crystal	symmetry	method	energy of mixing from Ni5In3 and Ni5Sn3 in the Cmmm structure [meV/atom]
Ni5In2Sn	Cmmm	PBEsol	-6.360